Simulation summary

BiSF (P3m1), 2D slab, 3-layer stack by DFT (LDA) -> cleavage energy 0.54 J m-2
HfSnSSe3 (Pm), 2D slab, 2-layer stack by r2SCAN+D3(BJ) -> cleavage energy 0.32 J m-2
titanium dibromide (C2/m), 2D slab, 2-layer stack by CHGNet 0.3.0+D3(BJ) (machine-learned potential) -> cleavage energy 0.38 J m-2
ordered SnS1.5Te0.5 (Pmc2_1), 2D slab, 1-layer by r2SCAN+D3(BJ) -> cleavage energy 0.27 J m-2
tantalum ditelluride (R3m), 2D slab, 3-layer stack by r2SCAN+D3(BJ) -> cleavage energy 0.49 J m-2
HfSn2S6 (C2/m), sheet, 2 layers by MACE-MPA-0+D3(BJ) (machine-learned potential) -> cleavage energy 0.39 J m-2
Hf3SnSe8 (hafnium tin selenide) (P2/m), 2D slab, 2-layer stack by PET-MAD-S 1.6+D3(BJ) (machine-learned potential) -> cleavage energy 0.34 J m-2
GeSSe (Pmm2), 2D slab, 3-layer stack by HSE06+D3 -> cleavage energy 0.20 J m-2
Ag2RhBr6 (silver rhodium bromide) (P-31m), 2D slab, 1-layer by r2SCAN+D3(BJ) -> cleavage energy 0.24 J m-2
InBiS (C2/m), sheet, 5 layers by r2SCAN+D3(BJ) -> cleavage energy 0.38 J m-2
Bi5SbS2Te7 (Cm), 2D slab, 2-layer stack by MACE-MPA-0+D3(BJ) (machine-learned potential) -> cleavage energy 0.44 J m-2
UNI (P4/nmm), 2D slab, 1-layer by BEEF-vdW -> cleavage energy 0.19 J m-2
Mo3S2Se4 (Cm), 2D slab, 2-layer stack by r2SCAN+D3(BJ) -> cleavage energy 0.48 J m-2
titanium monofluoride (R-3m), 2D slab, 4-layer stack by r2SCAN+D3(BJ) -> cleavage energy 0.47 J m-2
LaH2I (R-3m), 2D slab, 2-layer stack by SevenNet-0+D3(BJ) (machine-learned potential) -> cleavage energy 0.24 J m-2
TaMoS2Se2 (P2/m), 2D slab, 2-layer stack by rVV10 -> cleavage energy 0.49 J m-2
Ta3Te2 (tantalum telluride) (I4/mmm), 2D slab, 2-layer stack by rVV10 -> cleavage energy 0.58 J m-2
Ga2SeS (R3m), sheet, 1 layer by r2SCAN+D3(BJ) -> cleavage energy 0.26 J m-2
TiSn2Pt2Se10 (titanium tin platinum selenide) (C2/m), 2D slab, 1-layer by rVV10 -> cleavage energy 0.42 J m-2
HfP2O6F2 (P-3m1), 2D slab, 2-layer stack by r2SCAN+D3(BJ) -> cleavage energy 0.28 J m-2
Nb3ReSe8 (niobium rhenium selenide) (Cm), 2D slab, 2-layer stack by r2SCAN+D3(BJ) (remark: doubtful) -> cleavage energy 0.47 J m-2
Nb2MoSe6 (niobium molybdenum selenide) (C2/m), 2D slab, 1-layer by rVV10 -> cleavage energy 0.47 J m-2
ordered WSe0.5Te1.5 (Pm), 2D slab, 2-layer stack by rVV10 -> cleavage energy 0.42 J m-2
ZrTeSe4 (P2/m), 2D slab, 1-layer by r2SCAN+D3(BJ) -> cleavage energy 0.32 J m-2
ordered Ga2S1.5Te1.5 (Cm), 2D slab, 1-layer by DFT (LDA) -> cleavage energy 0.19 J m-2
GeI2 (P63mc), sheet, 2 layers by rVV10 -> cleavage energy 0.29 J m-2
antimony phosphide (R3m), 2D slab, 5-layer stack by r2SCAN+D3(BJ) -> cleavage energy 0.73 J m-2
SiP (R3m), sheet, 1 layer by PBEsol+D3(BJ) -> cleavage energy 0.58 J m-2
IrSnSe4 (C2/m), sheet, 4 layers by rVV10 -> cleavage energy 0.50 J m-2
SrBi2O4 (strontium bismuth oxide) (R-3m), 2D slab, 1-layer by r2SCAN+D3(BJ) -> cleavage energy 0.32 J m-2
InGa5Te3Se3 (Cm), 2D slab, 1-layer by DFT (LDA) -> cleavage energy 0.22 J m-2
aluminum monotelluride (C2/m), 2D slab, 2-layer stack by rev-vdW-DF2 -> cleavage energy 0.26 J m-2